First-principles data

At the r2SCAN meta-GGA level, ScNi2IrB [P4/mmm] shows a second-order elastic constant C11 of 327 GPa, a second-order elastic constant C12 of 120 GPa, a second-order elastic constant C13 of 104 GPa, a second-order elastic constant C33 of 470 GPa, a second-order elastic constant C44 of 35.7 GPa and a second-order elastic constant C66 of 39.6 GPa.

At the r²SCAN+rVV10 level, Bi₄Ag₃YBa₂ [P4̄m2, No. 115] shows a second-order elastic constant C11 of 64.2 GPa, a second-order elastic constant C12 of 30.4 GPa, a second-order elastic constant C13 of 40.0 GPa, a second-order elastic constant C33 of 71.1 GPa, a second-order elastic constant C44 of 19.2 GPa and a second-order elastic constant C66 of 17.2 GPa.

At the r²SCAN+rVV10 level, TiRhTe₄ [C2/m, No. 12] shows a second-order elastic constant C11 of 33.5 GPa, a second-order elastic constant C12 of 19.0 GPa, a second-order elastic constant C13 of 16.6 GPa, a second-order elastic constant C22 of 88.2 GPa, a second-order elastic constant C23 of 18.4 GPa and a second-order elastic constant C33 of 73.3 GPa.

At the r2SCAN meta-GGA level, Ba₂CO₃F₂ [Pbcn, No. 60] shows a second-order elastic constant C11 of 103 GPa, a second-order elastic constant C12 of 53.7 GPa, a second-order elastic constant C13 of 41.5 GPa, a second-order elastic constant C22 of 114 GPa, a second-order elastic constant C23 of 43.2 GPa and a second-order elastic constant C33 of 66.1 GPa.

According to r2SCAN meta-GGA, GePN₃ [P2₁, No. 4] has a second-order elastic constant C11 of 198 GPa, a second-order elastic constant C12 of 26.3 GPa, a second-order elastic constant C13 of 61.0 GPa, a second-order elastic constant C22 of 320 GPa, a second-order elastic constant C23 of 54.7 GPa and a second-order elastic constant C33 of 316 GPa.

At the r2SCAN meta-GGA level, Na2Zn(SO4)2·4H2O [P21/c] shows a second-order elastic constant C11 of 62.2 GPa, a second-order elastic constant C12 of 28.5 GPa, a second-order elastic constant C13 of 28.4 GPa, a second-order elastic constant C22 of 60.9 GPa, a second-order elastic constant C23 of 20.8 GPa and a second-order elastic constant C33 of 76.6 GPa.

According to r²SCAN+rVV10, BiIn₂As [P4̄m2, No. 115] has a second-order elastic constant C11 of 81.2 GPa, a second-order elastic constant C12 of 21.7 GPa, a second-order elastic constant C13 of 37.7 GPa, a second-order elastic constant C33 of 66.4 GPa, a second-order elastic constant C44 of 25.4 GPa and a second-order elastic constant C66 of 13.5 GPa.

At the r²SCAN+rVV10 level, RhMnSb₆ [C2/m, No. 12] shows a second-order elastic constant C44 of 35.7 GPa, a second-order elastic constant C55 of 54.6 GPa, a second-order elastic constant C66 of 39.6 GPa, a second-order elastic constant C15 of -1.4 GPa, a second-order elastic constant C25 of 0.4 GPa and a second-order elastic constant C35 of 1.6 GPa.

According to r2SCAN meta-GGA, AlIr₂TaLa [I4̄m2, No. 119] has a second-order elastic constant C11 of 172 GPa, a second-order elastic constant C12 of 149 GPa, a second-order elastic constant C13 of 142 GPa, a second-order elastic constant C33 of 198 GPa, a second-order elastic constant C44 of 16.3 GPa and a second-order elastic constant C66 of 34.5 GPa.

At the r²SCAN+U level, CoBa₂F₆ [P1̄, No. 2] shows a second-order elastic constant C45 of 0.1 GPa, a second-order elastic constant C46 of -0.1 GPa and a second-order elastic constant C56 of 0.2 GPa.

At the r2SCAN meta-GGA level, Sn₂AlGaSr₃ [Imm2, No. 44] shows a second-order elastic constant C44 of 21.1 GPa, a second-order elastic constant C55 of 28.0 GPa and a second-order elastic constant C66 of 32.3 GPa.

At the r2SCAN meta-GGA level, Pd₅Rh [P4/mmm, No. 123] shows a second-order elastic constant C11 of 311 GPa, a second-order elastic constant C12 of 102 GPa, a second-order elastic constant C13 of 160 GPa, a second-order elastic constant C33 of 248 GPa, a second-order elastic constant C44 of 95.1 GPa and a second-order elastic constant C66 of 42.3 GPa.

According to r2SCAN meta-GGA, Al₂LaC₂ [P3̄m1, No. 164] has a second-order elastic constant C11 of 280 GPa, a second-order elastic constant C12 of 55.3 GPa, a second-order elastic constant C13 of 80.3 GPa, a second-order elastic constant C33 of 285 GPa, a second-order elastic constant C44 of 133 GPa and a second-order elastic constant C14 of -5.5 GPa.

At the r2SCAN meta-GGA level, HfTaMnFe [F-43m] shows a second-order elastic constant C11 of 434 GPa, a second-order elastic constant C12 of 106 GPa and a second-order elastic constant C44 of 83.7 GPa.

According to r²SCAN+rVV10, PdCs₂I₂Br₄ [I4/mmm, No. 139] has a second-order elastic constant C11 of 25.8 GPa, a second-order elastic constant C12 of 20.7 GPa, a second-order elastic constant C13 of 5.6 GPa, a second-order elastic constant C33 of 50.2 GPa, a second-order elastic constant C44 of 5.6 GPa and a second-order elastic constant C66 of 18.7 GPa.

According to r2SCAN meta-GGA, ZnRh₂Sc₂ [C2/c, No. 15] has a second-order elastic constant C44 of 30.4 GPa, a second-order elastic constant C55 of 35.6 GPa, a second-order elastic constant C66 of 30.1 GPa, a second-order elastic constant C15 of -16.9 GPa, a second-order elastic constant C25 of 12.8 GPa and a second-order elastic constant C35 of 11.1 GPa.

According to r2SCAN meta-GGA, cascandite (CaScSi₃O₉H) has a second-order elastic constant C44 of 63.1 GPa, a second-order elastic constant C55 of 29.4 GPa, a second-order elastic constant C66 of 47.0 GPa, a second-order elastic constant C14 of -1.8 GPa, a second-order elastic constant C15 of -7.1 GPa and a second-order elastic constant C16 of -17.8 GPa.

According to r2SCAN meta-GGA, Ni₄FeY [Cmmm, No. 65] has a second-order elastic constant C44 of 62.9 GPa, a second-order elastic constant C55 of 87.4 GPa and a second-order elastic constant C66 of 60.9 GPa.

At the r2SCAN meta-GGA level, InIrCoHf [F4̄3m, No. 216] shows a second-order elastic constant C11 of 253 GPa, a second-order elastic constant C12 of 147 GPa and a second-order elastic constant C44 of 105 GPa.

At the r²SCAN+rVV10 level, GaPdCaBa [R3m, No. 160] shows a second-order elastic constant C11 of 45.1 GPa, a second-order elastic constant C12 of 36.0 GPa, a second-order elastic constant C13 of 12.8 GPa, a second-order elastic constant C33 of 22.3 GPa, a second-order elastic constant C44 of 5.1 GPa and a second-order elastic constant C14 of 2.8 GPa.

According to r2SCAN meta-GGA, Sr4Mg3Rh2 [C2/m] has a second-order elastic constant C11 of 37.6 GPa, a second-order elastic constant C12 of 26.1 GPa, a second-order elastic constant C13 of 14.6 GPa, a second-order elastic constant C22 of 52.7 GPa, a second-order elastic constant C23 of 19.4 GPa and a second-order elastic constant C33 of 39.7 GPa.

According to r²SCAN+rVV10, C₁₇H₁₁NdO₁₁ [P1̄, No. 2] has a second-order elastic constant C45 of -1.3 GPa, a second-order elastic constant C46 of 0.6 GPa and a second-order elastic constant C56 of -15.3 GPa.

According to r2SCAN meta-GGA, AlCuLa₂Se₅ [Cmc2₁, No. 36] has a second-order elastic constant C11 of 135 GPa, a second-order elastic constant C12 of 50.4 GPa, a second-order elastic constant C13 of 46.8 GPa, a second-order elastic constant C22 of 81.7 GPa, a second-order elastic constant C23 of 37.5 GPa and a second-order elastic constant C33 of 103 GPa.

According to r2SCAN meta-GGA, Ba3Pb(SO4)4 [Pm] has a second-order elastic constant C46 of 2.3 GPa.

At the r2SCAN meta-GGA level, PdCu9Au2 [P4/mmm] shows a second-order elastic constant C11 of 214 GPa, a second-order elastic constant C12 of 139 GPa, a second-order elastic constant C13 of 142 GPa, a second-order elastic constant C33 of 212 GPa, a second-order elastic constant C44 of 88.6 GPa and a second-order elastic constant C66 of 83.3 GPa.

According to r2SCAN meta-GGA, cobalt diselenide (CoSe₂) [C2/m, No. 12] has a second-order elastic constant C44 of 54.7 GPa, a second-order elastic constant C55 of 70.5 GPa, a second-order elastic constant C66 of 60.2 GPa, a second-order elastic constant C15 of 12.6 GPa, a second-order elastic constant C25 of -4.6 GPa and a second-order elastic constant C35 of 16.0 GPa.

At the r2SCAN meta-GGA level, La6RuIrPt2 [R3] shows a second-order elastic constant C15 of -1.2 GPa.

At the r²SCAN+U level, V₅Ti₃MgO₁₆ [P1, No. 1] shows a second-order elastic constant C45 of -0.8 GPa, a second-order elastic constant C46 of 1.7 GPa and a second-order elastic constant C56 of -0.9 GPa.

According to r2SCAN meta-GGA, MgHfNi2Bi2 [I-42d] has a second-order elastic constant C11 of 183 GPa, a second-order elastic constant C12 of 59.1 GPa, a second-order elastic constant C13 of 56.3 GPa, a second-order elastic constant C33 of 181 GPa, a second-order elastic constant C44 of 56.1 GPa and a second-order elastic constant C66 of 52.2 GPa.

According to r2SCAN meta-GGA, V₄PdSe₈ [F4̄3m, No. 216] (remark: elastically unstable) has a second-order elastic constant C11 of 51.3 GPa, a second-order elastic constant C12 of 69.5 GPa and a second-order elastic constant C44 of 17.0 GPa.

At the r²SCAN+rVV10 level, Ba₂GeSe₄ [P2₁/m, No. 11] shows a second-order elastic constant C11 of 51.0 GPa, a second-order elastic constant C12 of 15.2 GPa, a second-order elastic constant C13 of 26.0 GPa, a second-order elastic constant C22 of 62.8 GPa, a second-order elastic constant C23 of 17.4 GPa and a second-order elastic constant C33 of 59.6 GPa.

According to r2SCAN meta-GGA, Ti3RuSe6 [R-3] has a second-order elastic constant C11 of 123 GPa, a second-order elastic constant C13 of 52.0 GPa, a second-order elastic constant C33 of 132 GPa and a second-order elastic constant C44 of 69.1 GPa.